Computed values

RbAuI2Br2 (space group P21/c)
functional: r2SCAN+rVV10
effective mass of holes in the b direction: 0.43 m0
hole effective mass at 3° from the c axis: 1.5 m0
hole mass 3° off the bc-plane normal: 20 m0

NiBO3 (space group R-3c)
functional: r2SCAN+U
volume-specific absorption cross-section σ_abs/V of a small sphere in H₂O (400–700 nm): 25 μm²/μm³
volume-specific absorption cross-section σ_abs/V of a small sphere in H₂O (700–1350 nm): 21 μm²/μm³